{"formula": "ScFeGe", "sg": "P-62m", "xc": "r2SCAN meta-GGA", "log moment slope with log volume": 0.65, "hydrostatic bulk modulus [GPa]": 110}
{"formula": "O3VZn", "sg": "#2", "xc": "r²SCAN+U", "log moment slope with log volume": 0.23}
{"formula": "La4Ga3Ge", "sg": "Pmm2", "xc": "r2SCAN meta-GGA", "log moment slope with log volume": 0.55, "hydrostatic bulk modulus [GPa]": 53.0}
{"formula": "Mn4Si2Y", "sg": "#65", "xc": "r2SCAN meta-GGA", "log moment slope with log volume": 1.09, "hydrostatic bulk modulus [GPa]": 96.0}
{"formula": "CoPtSi", "sg": "F-43m", "xc": "r2SCAN meta-GGA", "log moment slope with log volume": 6.31, "hydrostatic bulk modulus [GPa]": 169}